crystal  space group  system  method  remark  result  expt.
trigonal MgHg2Te3  P-3m1, No. 164  -  r2SCAN  -  mean atomic volume 28.0 A^3/atom  -
rhombohedral SrMgCuGa  R3m, No. 160  -  r2SCAN  -  heat of formation -0.21 eV/atom  -
hexagonal Nb2Fe3Ru  P63/mmc, No. 194  -  r2SCAN  -  net spin moment 0.00 μB/atom  -
MgPb3S3Se  R3m  -  LAK  doubtful: it includes the strain energy of another functional's geometry  heat of formation -0.87 eV/atom  -
tetragonal BaPdAuGe2  P4/nmm, No. 129  -  r2SCAN  -  Fermi-level DOS projected onto Ba 5d orbitals (per eV per Ba atom) 0.53; Fermi-level DOS projected onto Pd 4d orbitals (per eV per Pd atom) 0.28; Fermi-level DOS projected onto Au 5d orbitals (per eV per Au atom) 0.16; Fermi-level DOS projected onto Ge 4s orbitals (per eV per Ge atom) 0.054; Fermi-level DOS projected onto Ge 4p orbitals (per eV per Ge atom) 0.64  -
tetragonal Mg2CdZn2S5  I-4m2, No. 119  600 K  r2SCAN  -  phonon thermal conductivity 4.2 W m-1 K-1; isotopically pure lattice thermal conductivity 4.2 W m-1 K-1; lattice thermal conductivity at a grain size of 100 nm 2.7 W m-1 K-1; lattice component of thermal diffusivity 2.3 mm²/s; constant-volume heat capacity 1.84 MJ/(m³ K); anharmonic phonon linewidth as a percentage of phonon frequency (weighted by heat capacity) 3.3  -
cubic Fe6CoGe  Fm-3m, No. 225  -  r2SCAN  -  maximum local moment m_max 2.81 Bohr magnetons; spontaneous magnetization 2.18 T; magnitude of the spin polarization at the Fermi level 57 %; min(E_non-FM) − E_FM 117 meV per magnetic atom  -
rhombohedral ScInS2  R3m, No. 160  -  r²SCAN + SOC  The undoped crystal's own electrons and holes change the coefficient by 10 μV/K or more up to 10¹⁸ per cm³ at 600 K and up to 10¹⁹ at 900 K, and the second set's often at heavier doping and lower temperature too. Those values hang on the gap, and on giving electrons and holes the same relaxation time. r2SCAN usually makes a gap too narrow. HSE06 gives these bands a gap of 0.88 eV  a-axis Seebeck coefficient α_a (undoped, T = 300 K) -387 uV/K; a-axis Seebeck coefficient α_a (undoped, T = 600 K) -232 uV/K; a-axis Seebeck coefficient α_a (undoped, T = 900 K) -165 uV/K; Seebeck coefficient along c at zero doping and T = 300 K 375 uV/K; Seebeck coefficient along c at zero doping and T = 600 K 240 uV/K; Seebeck coefficient along c at zero doping and T = 900 K 210 uV/K  -
Cm2GeCl2  P-3m1  -  r²SCAN+rVV10  -  barycentre of the filled part of the Ge 4p band referenced to the valence band edge E_v -1.12 eV; Cl 3p orbital occupancy per atom 5.3; barycentre of the filled part of the Cl 3p band referenced to the valence band edge E_v -5.07 eV  -
rhombohedral Cd4Zn3S5Te2  R3m, No. 160  -  PBEsol+D3(BJ)  doubtful: it includes the strain energy of another functional's geometry  heat of formation -0.51 eV/atom  -
monoclinic Cu2ZnCdV2O8  C2/m, No. 12  -  PBEsol  -  softest optical mode frequency at q = 0 (negative if unstable) 50.91 cm⁻¹; average electronic part of the relative permittivity 6.706; isotropically averaged refractive index n(λ → ∞) 2.590  -
monoclinic Rb2CaCu2Cl6  C2/m, No. 12  -  HSE06  -  calculated E_g^dir 4.26 eV; calculated band-gap energy (incl. SOC) 4.16 eV  -
C12H12AlCl2N  P21  -  r²SCAN+rVV10  -  distance between the nearest hydrogen and carbon atoms 1.08 Å; shortest C–C distance 1.37 Å; distance between the nearest nitrogen and carbon atoms 1.47 Å; distance between the nearest aluminum and carbon atoms 1.94 Å; distance between the nearest aluminum and chlorine atoms 2.14 Å  -
orthorhombic Ca5Ga2Sb6  Pbam, No. 55  start: HSE06  G₀W₀@HSE06  -  minimum direct G0W0 band gap (HSE06 starting point) 0.58 eV; minimum direct gap minus fundamental gap (G0W0 on HSE06) 0.00 eV  optical gap 0.43 eV (Ca5Ga2As6 type, optical absorption)
hexagonal Sc2Zn6Ge3  P-62m, No. 189  -  r2SCAN  -  absolute value of the nuclear quadrupole coupling constant of germanium 11.8 MHz; highest nuclear quadrupole resonance frequency of germanium 1.93 MHz  -
BeCdSSe  Pmm2  -  HSE06  -  electron effective mass m* 0.21 m₀  -
Sc4ZrC2N3  R-3m  -  r2SCAN  -  modulus of rigidity (G) 144 GPa; modulus of elasticity 348 GPa  -
rhombohedral Bi2GeTe4  R-3m, No. 166  free holes  HSE06 + SOC  -  Seebeck coefficient S at T = 600 K and doping concentration 1e+18 cm⁻³ 68 uV/K; Seebeck coefficient S at T = 600 K and doping concentration 1e+19 cm⁻³ 215 uV/K; Seebeck coefficient S at T = 600 K and doping concentration 1e+20 cm⁻³ 195 uV/K; Seebeck coefficient S at T = 600 K and doping concentration 1e+21 cm⁻³ 74 uV/K  -
orthorhombic WRu2  Cmcm, No. 63  -  r²SCAN+rVV10  -  net spin moment 0.00 μB/atom  -
tetragonal Ba2RuAgN  P4/mmm, No. 123  -  r²SCAN+rVV10  metallic, and in good metals electrons carry most of the heat  B/G 2.12; v_l 3.98 km/s; S-wave velocity V_S 2.14 km/s; average sound velocity 2.39 km/s; T_D 244 K; minimum lattice thermal conductivity 0.54 W m-1 K-1  -
orthorhombic Y6MgIn5 (100)  Cmmm, No. 65  terminated by Y6MgIn5 over Y6MgIn5  r2SCAN  -  electron work function 3.63 eV  -
monoclinic BiRuO4  Pc, No. 7  -  r2SCAN  -  electron effective mass m* 2.10 m₀  -
BaRh2In2  Fddd  -  r2SCAN  -  N(E_F) 0.10 per eV per atom  -
tetragonal TaNbCo4Mo2  P-4m2, No. 115  (001) biaxial strain, ε_∥ = +1.5%, ε_⊥ = 0  r2SCAN  -  electronic DOS in a window of about ±0.2 eV centered on the Fermi energy 1.343 states/eV per atom; E_strain 8.414 meV per atom; direction-averaged in-plane stress σ_ip (positive for tension) 6.929 GPa  -